Calculated properties

Y3Zn4Al2 (C2/m); r²SCAN; nearest neighbours (Zn–Zn): 2.55 Å; nearest neighbours (Zn–Al): 2.57 Å; nearest neighbours (Y–Zn): 3.00 Å
Ba₂Zn(P₃O₉)₂(O₂)₅ (C2/c, no. 15); r²SCAN; nearest neighbours (O–O): 1.20 Å; nearest neighbours (P–O): 1.47 Å; nearest neighbours (Zn–O): 1.79 Å; nearest neighbours (Ba–O): 2.67 Å
HfP₂Se₆ (Fdd2, no. 43); r2SCAN+rVV10; nearest neighbours (P–Se): 2.18 Å; nearest neighbours (Hf–Se): 2.67 Å
V₃Zn₂N (P4₁32, no. 213); r²SCAN; nearest neighbours (V–N): 2.03 Å; nearest neighbours (Zn–Zn): 2.40 Å
Rb₄Y₃PuTe₈ (R3̄m, no. 166); r2SCAN+rVV10; nearest neighbours (Y–Te): 3.10 Å; nearest neighbours (Pu–Te): 3.15 Å; nearest neighbours (Rb–Te): 3.59 Å
Ca2PdO4 (Pbam); r²SCAN; nearest neighbours (Pd–O): 2.01 Å; nearest neighbours (Ca–O): 2.29 Å
Lu₂S₃ (Pnma, no. 62); r²SCAN; nearest neighbours (Lu–S): 2.68 Å
Tl₇Ag₃₆Te₂₂ (Fm3̄m, no. 225); r2SCAN+rVV10; nearest neighbours (Ag–Te): 2.84 Å; nearest neighbours (Tl–Ag): 3.49 Å; nearest neighbours (Tl–Te): 3.51 Å
C₁₁H₂₀N₂O (P2₁, no. 4); r2SCAN+rVV10; nearest neighbours (C–H): 1.09 Å; nearest neighbours (C–O): 1.23 Å; nearest neighbours (C–N): 1.38 Å
La₂Ru₂GeSi (P4mm, no. 99); r²SCAN; nearest neighbours (Ru–Si): 2.43 Å; nearest neighbours (Ru–Ge): 2.51 Å; nearest neighbours (La–Ru): 3.07 Å
RbLiTeI₆ (P312, no. 149); r2SCAN+rVV10; nearest neighbours (Li–I): 2.95 Å; nearest neighbours (Te–I): 2.96 Å; nearest neighbours (Rb–I): 3.57 Å
UB₄O₈ (C2/c, no. 15); r2SCAN+U; nearest neighbours (B–O): 1.44 Å; nearest neighbours (U–O): 2.32 Å
K₂NaBP₂ (C2/m, no. 12); r2SCAN+rVV10; nearest neighbours (B–P): 1.77 Å; nearest neighbours (Na–P): 2.87 Å; nearest neighbours (K–B): 3.12 Å
MgGaAlSe₄ (I4̄, no. 82); r2SCAN+rVV10; nearest neighbours (Al–Se): 2.40 Å; nearest neighbours (Ga–Se): 2.41 Å; nearest neighbours (Mg–Se): 2.58 Å
LiHoGe (P6̄2m, no. 189); r²SCAN; nearest neighbours (Li–Ge): 2.67 Å; nearest neighbours (Ho–Ge): 2.97 Å
SrMg₂Cu₂ (I4/mmm, no. 139); r²SCAN; nearest neighbours (Cu–Cu): 2.44 Å; nearest neighbours (Mg–Cu): 2.75 Å; nearest neighbours (Sr–Cu): 3.31 Å
MgMnRh₂ (P4/mmm, no. 123); r²SCAN; nearest neighbours (Mg–Rh): 2.64 Å; nearest neighbours (Mn–Rh): 2.64 Å
C₁₀H₁₀ClNO (P2₁, no. 4); r2SCAN+rVV10; nearest neighbours (H–O): 1.01 Å; nearest neighbours (C–H): 1.08 Å; nearest neighbours (C–N): 1.33 Å; nearest neighbours (C–O): 1.34 Å; nearest neighbours (C–C): 1.37 Å; nearest neighbours (H–Cl): 1.93 Å
Rb₃AgF₈ (P6₃mc, no. 186); r²SCAN; nearest neighbours (Ag–F): 1.93 Å; nearest neighbours (Rb–F): 2.60 Å
CuGa₅ (Cmmm, no. 65); r²SCAN; nearest neighbours (Cu–Ga): 2.43 Å; nearest neighbours (Ga–Ga): 2.68 Å
Cs₂NaCrBr₆ (P3̄m1, no. 164); r2SCAN+U+rVV10; nearest neighbours (Cr–Br): 2.54 Å; nearest neighbours (Na–Br): 2.83 Å; nearest neighbours (Cs–Br): 3.75 Å
Mg4Ag2Al (R-3m); r²SCAN; nearest neighbours (Mg–Ag): 2.74 Å; nearest neighbours (Mg–Al): 2.91 Å
Cu5Zn (C2/m); r²SCAN; nearest neighbours (Cu–Cu): 2.53 Å; nearest neighbours (Cu–Zn): 2.55 Å
Ca₃Pd₂Cu (Pnma, no. 62); r²SCAN; nearest neighbours (Pd–Cu): 2.53 Å; nearest neighbours (Ca–Cu): 2.94 Å
K₂Ni₂TeO₆ (C2/m, no. 12); r2SCAN+U; nearest neighbours (Te–O): 1.95 Å; nearest neighbours (Ni–O): 2.10 Å; nearest neighbours (K–O): 2.66 Å
grumiplucite (Bi₂HgS₄) (C2/m, no. 12); r2SCAN+rVV10; nearest neighbours (Hg–S): 2.36 Å; nearest neighbours (Bi–S): 2.62 Å
MnTaO₄ (P2/c, no. 13); r2SCAN+U; nearest neighbours (Mn–O): 1.89 Å; nearest neighbours (Ta–O): 1.93 Å
Cu₃(TeO₃)₂Br₂ (C2/m, no. 12); r2SCAN+rVV10; nearest neighbours (Te–O): 1.84 Å; nearest neighbours (Cu–O): 1.90 Å; nearest neighbours (Cu–Br): 2.44 Å
SrYSe2F (P4/nmm); r²SCAN; nearest neighbours (Sr–F): 2.49 Å; nearest neighbours (Y–Se): 2.60 Å
La₂C (Fd3̄m, no. 227); r²SCAN; nearest neighbours (La–C): 2.65 Å
La₂Pd₂Si (C2/c, no. 15); r²SCAN; nearest neighbours (Pd–Si): 2.65 Å; nearest neighbours (La–Pd): 2.98 Å
SrIr₃Ge₇ (R3̄c, no. 167); r²SCAN; nearest neighbours (Ir–Ge): 2.51 Å; nearest neighbours (Sr–Ir): 3.23 Å